Computed values

When NaRbSe (space group P4/nmm, #129) is calculated with vdW-DF-cx, the cell volume is 197.9 Å³ and the number of formula units Z is 2.
When sodium orthostannate (space group P-1, #2) is calculated with PET-MAD-S 1.6 (machine-learned potential), the conventional cell volume (18 atoms) is 266.8 Å³.
We ran r²SCAN on Sc3MnNi8 (space group R3m, #160) and found that its volume of the unit cell (hexagonal axes) is 469.8 Å³ and its number of atoms in the cell is 36.
We ran r²SCAN on Fe3Al3Si2 (space group P1, #1) and found that its unit cell volume (16 atoms) is 196.8 Å³.
When TiNi2Ir (space group P4/mmm, #123) is calculated with r²SCAN, the volume of the unit cell (Z = 1) is 49.88 Å³.
We ran GGA-PBEsol on chalcopyrite lithium aluminum ditelluride and found that its unit-cell volume is 472.6 Å³ and its number of atoms in the cell is 16.
We ran r²SCAN on Y4Ni2InSi4 (space group C2/m, #12) and found that its conventional cell volume is 418.9 Å³ and its number of atoms in the cell is 22.
We ran optB86b-vdW on MgZn5S6 (space group P3m1, #156) and found that its unit cell volume is 242.8 Å³ and its number of atoms in the cell is 12.
When LaYSeS (space group R3m) is calculated with PET-OMat-S (machine-learned potential), the volume of the unit cell (hexagonal axes) is 295.8 Å³ and the number of atoms in the cell is 12.
When Ge4SSe2Te (space group I-4m2, #119) is calculated with r²SCAN, the conventional cell volume is 364.0 Å³ and the number of formula units Z is 2.
We ran HSE on W2Ru (space group Cmcm, #63) and found that its volume of the unit cell (12 atoms) is 181.1 Å³.
When BaAl3 (space group Cmcm, #63) is calculated with r²SCAN, the volume of the conventional unit cell is 420.3 Å³ and the number of atoms in the cell is 16.